Formula; Symmetry; Case; Method; Result
Ga₂SrBa₂As₄; C2/m, no. 12; -; r2SCAN+rVV10 shifted to the HSE06 gap; "calculated blueshift of the absorption onset from the bandgap 0.08 eV; direct absorption edge (α = 10 μm⁻¹) 1.78 eV; coefficient of direct absorption for 589 nm light 13 per μm; photovoltaic efficiency limit of a 0.5 μm film from direct optical transitions 10.6 %"
CrGdO₄; I4₁22, no. 98; -; r2SCAN+U and HSE06; "elastic tensor component C11 222 GPa; elastic tensor component C12 57.0 GPa; elastic tensor component C13 88.2 GPa; elastic tensor component C33 312 GPa; elastic tensor component C44 46.7 GPa; elastic tensor component C66 13.6 GPa"
P-3m1 CaCd2Sb2(0001) on Pm-3m SrTiO3(100); -; -; r2SCAN+rVV10; "ideal work of separation 0.862 J/m^2; minimum distance across the interface d_min 2.28 Å; potential step due to the interface dipole 2.01 eV"
Co₆Pa₂B(111) surface; Fm3̄m, no. 225; -; DFT (r2SCAN); work function Φ 4.1 eV
V6MoAl; Pm-3; -; DFT (r2SCAN); "reflectivity at 450 nm 58 %; reflectivity at 550 nm 61 %; reflectivity at 633 nm 66 %; reflectivity at 650 nm 67 %"
Ti₂CaF₁₀; C2, no. 5; -; hybrid DFT (HSE06); calculated band gap 6.5 eV
Th₅CeS₆; C2/m, no. 12; -; DFT (r2SCAN); N(EF) including spin-orbit coupling 0.67 per eV per atom
Cd₂HgS₃; Cmc2₁, no. 36; sulfur interstitial, defect formation energy minimized over growth conditions; r2SCAN+rVV10 with HSE06 band edges; defect formation energy E^f for a mid-gap Fermi level 1.33 eV